Na₂LiFeN₂ (Ibam, #72) by r2SCAN+rVV10 -> volume of the unit cell 378.0 Å³, number of formula units Z 4
Rb3K3OTe2 (Fmm2) by MS0 -> volume of the unit cell (36 atoms) 1320 Å³
Pb₅Bi₂Te₈ (P3̄m1, #164) by r2SCAN+rVV10 -> volume of the conventional unit cell 516.0 Å³, number of atoms in the cell 15, volume per atom 34.40 Å³
hcp Ag (P63/mmc) by r2SCAN -> unit cell volume (2 atoms) 34.74 Å³
NiSi2 (Fm-3m) by PBE -> unit cell volume 161.3 Å³, number of formula units Z 4, volume per atom 13.44 Å³
Ag2ScAlO4 (R-3m) by SevenNet-l3i5 (machine-learned potential) -> unit cell volume (hexagonal axes, Z = 6) 614.4 Å³
luzonite Ga₃AlAs₄ by r2SCAN+rVV10 -> cell volume V 180.5 Å³, number of atoms in the cell 8
IrTeCl (P2₁/m, #11) by r2SCAN+D4 -> unit-cell volume (Z = 4) 289.3 Å³